First-principles data

With r²SCAN0, of the electrons alone, at long wavelengths, we obtain for Rb2Ge4O9 (P63/m) a double refraction of 0.031 and a refractive index (RI) of 1.679.

Calculations on PaLuRa$_{2}$O$_{6}$ (#225) with PBE0, of the electrons alone, at long wavelengths yield a double refraction of 0.000 and a refractive index (RI) of 1.985.